{"formula": "LiAg2Ge", "sg": "Fm-3m", "xc": "r²SCAN", "unit cell volume (16 atoms) [Å³]": 257.4}